DFT results

| compound | space group | theory | remark | result |
|---|---|---|---|---|
| Ge3Se4 | I222 | r2SCAN+rVV10 | - | unit-cell volume 373.4 Å³; number of atoms in the cell 14; volume per atom 26.67 Å³ |
| GdIn3O6 | P2/c | r2SCAN meta-GGA | - | unit-cell volume 1102 Å³; number of atoms in the cell 80 |
| monoclinic Bi23 Cu8 Gd1 O48 | C2, monoclinic | r2SCAN+U | - | unit-cell volume (160 atoms) 2392 Å³; volume per atom 14.95 Å³ |
| tetragonal Cd1 Hg1 Te4 Zn2 | P-4m2, tetragonal | HSE06 hybrid DFT | - | unit-cell volume 256.4 Å³; number of formula units Z 1 |
| tetragonal Li2 Mn9 O16 | P-4, tetragonal | r2SCAN+U | - | unit-cell volume 287.6 Å³; number of formula units Z 1 |
| Sn4BiAs2 | C2/m | DFT (PBEsol) | - | unit-cell volume (14 atoms) 370.8 Å³; volume per atom 26.49 Å³ |
| hexagonal close-packed zinc | - | r2SCAN meta-GGA | - | unit-cell volume (2 atoms) 29.12 Å³; volume per atom 14.56 Å³ |
| α-nickel monosulfide | P63/mmc, hexagonal | PET-OMat-S (machine-learned potential) | - | unit-cell volume 53.32 Å³; number of formula units Z 2; volume per atom 13.33 Å³ |
| CaIrRhO6 | P312 | HSE06 hybrid DFT | doubtful | unit-cell volume (Z = 1) 115.2 Å³ |
| orthorhombic Pd2 Pt2 Zn1 | Immm, orthorhombic | HSE06 hybrid DFT | - | unit-cell volume (10 atoms) 147.7 Å³ |
| L12 Ni3Ge | - | LAK | - | unit-cell volume (Z = 1) 46.22 Å³ |
| tetragonal Na1 Pt4 Si3 | P4/mmm, tetragonal | r2SCAN meta-GGA | - | unit-cell volume (8 atoms) 128.9 Å³ |